Calculated properties

Calculations on YIrNiP₂ [I4̄m2, no. 119] with PBEsol+DMFT yield an electronic specific heat coefficient C_el/T of 9.180 mJ/(mol K²).